First-principles data

Crystal	Space group	Method	Result
Y2Sc2BiTe3	Cmmm, #65	DFT (PBEsol)	unit cell volume 431.1 Å³; number of formula units Z 2
Si3C4	C2/m, #12	GFN1-xTB (tight binding)	conventional cell volume (28 atoms) 295.4 Å³; volume per atom 10.55 Å³
BaSrHfSnO6	Pmmm, #47	SevenNet-0 (machine-learned potential)	unit-cell volume (10 atoms) 144.0 Å³
InVO4-III	-	r2SCAN0	conventional cell volume 319.0 Å³; number of formula units Z 4; volume per atom 13.29 Å³
NaYb(SO4)F	C2/c	r2SCAN meta-GGA	volume of the conventional unit cell 463.4 Å³; number of atoms in the cell 32; volume per atom 14.48 Å³
ZrNbMn2FeSi	Cmc2_1, #36	r2SCAN meta-GGA	unit cell volume (24 atoms) 343.2 Å³
CuSc2O4	I4/mmm	r2SCAN+rVV10	unit cell volume 149.5 Å³; number of atoms in the cell 14; volume per atom 10.68 Å³
RhCuAl2	P3m1, #156	optB88-vdW	unit cell volume 57.71 Å³; number of formula units Z 1
Si-II	-	vdW-DF-cx	volume of the conventional unit cell 62.11 Å³; number of atoms in the cell 4
Bi2Sb4Se4Te5	Cm, #8	rVV10	unit cell volume 965.6 Å³; number of atoms in the cell 30
ScRe2	P63/mmc	r2SCAN meta-GGA	cell volume 205.6 Å³; number of atoms in the cell 12
CsRbCd2F6	Fm-3m, #225	PW91	unit cell volume 739.1 Å³; number of atoms in the cell 40
Sc3Cu2Sn3	P-62m, #189	r2SCAN meta-GGA	unit cell volume 161.5 Å³; number of atoms in the cell 8; volume per atom 20.19 Å³
Cu4In2SnSb	Pm, #6	HSEsol+SOC	volume of the unit cell (Z = 1) 140.9 Å³
Nb4GaC2P	P-6m2, #187	r2SCAN meta-GGA	cell volume (Z = 1) 112.8 Å³
Ca2AgIn	P4/mmm, #123	HSE06 hybrid DFT	unit cell volume (Z = 1) 110.3 Å³; volume per atom 27.57 Å³